First-principles data

Li4PrSb3Zn (R3m, No. 160), metal: Li, role: anode
functional: r2SCAN+rVV10
mean discharge potential against lithium with a lower cut-off of 0.05 V: 0.54 V
specific capacity Q for Li at potentials ≥ 0.05 V: 179 mAh/g
volume expansion on discharge to 0.05 V vs. Li metal: 21 %